- CdPmTlCl6 (space group #163): r2SCAN+rVV10 nearest neighbours (Cd–Cl) 2.64 Å, nearest neighbours (Pm–Cl) 2.72 Å, nearest neighbours (Tl–Cl) 3.16 Å
- interface between CoSi2 and Si(001), with Y segregation: r2SCAN meta-GGA interface energy 0.77 J/m²
- In2RhY6 (space group #189), neutral indium antisite on the yttrium site (14-fold site), 27-atom cell: r2SCAN meta-GGA largest shift of a host atom 0.313 Å
- Mg2CrN3 (space group Cmc21): r2SCAN meta-GGA mean electron mass 1.80 m_e
- ScLaSb (space group #139): r2SCAN+rVV10 highest phonon frequency 234 cm-1, mean phonon frequency 126 cm-1, Debye temperature of the mean phonon frequency 242 K, widest phonon gap 0 cm-1, zero point energy 23.4 meV/atom, isochoric specific heat at 298 K 0.236 J/(g K)
- Ba2ZnScB3O9 (space group #2), at 600 K: r2SCAN meta-GGA frequency below which heat is carried in 100 nm grains (50%) 47 cm-1, frequency below which heat is carried in 100 nm grains (90%) 216 cm-1
- Al2Te2Se (space group #44), at 600 K: r2SCAN+rVV10 lattice thermal conductivity (a) 4.1 W/(m K), lattice thermal conductivity (b) 2.8 W/(m K), lattice thermal conductivity (c) 2.0 W/(m K)
- NbK2OF5 (space group #79): r2SCAN meta-GGA mean Bader charge (K) 0.91 e, mean Bader charge (Nb) 2.98 e, mean Bader charge (O) -1.08 e, mean Bader charge (F) -0.74 e
- RhAs2 (space group #14): r2SCAN meta-GGA electron mass (along b) 0.29 m_e, electron mass (at 28° from c) 0.31 m_e, electron mass (at 28° from the normal to the bc plane) 0.98 m_e
- RuOF (space group #92): r2SCAN meta-GGA field gradient Vzz (Ru) -7.18 ×10²¹ V/m², quadrupole coupling size (Ru) 79.9 MHz, highest NQR line (Ru) 23.0 MHz, field gradient Vzz (O) -3.90 ×10²¹ V/m², field gradient's asymmetry (O) 0.77
- PtInF6 (space group P-1), neutral H interstitial, 32-atom cell, from the pure elements: HSE06 hybrid DFT (remark: doubtful: it includes the strain energy of another functional's geometry) defect formation energy -2.19 eV
- In3Cr4Hf (space group #123): HSE06 hybrid DFT (remark: doubtful: it relaxed to a cell whose proportions differ from the given one's by over 8%) net moment 1.92 μB/atom
- film of Pt2Si(101) on MnIr(110): r2SCAN+rVV10 work of separation 3.54 J/m², shortest distance across 2.46 Å, contact potential 0.122 eV
- InCoF5 (space group #15): r2SCAN+U volume 13.6 Å³/atom
- MgCu2SiSe4 (space group #31): r2SCAN+rVV10 density 4.74 g/cm³, energy above competing phases 22 meV/atom, cohesive energy 3.84 eV/atom; vs experiment: density = 4.676 g/cm³ (orthorhombic, single crystal, calculated from X-ray cell)
- MnCr2IrO8 (space group Cmmm): r2SCAN+U interband ε2 (0.5 eV) 15, interband ε2 (0.75 eV) 6.1, interband ε2 (1 eV) 5.9, interband ε2 (1.25 eV) 9.8, interband ε2 (1.5 eV) 8.0, interband ε2 (2 eV) 6.2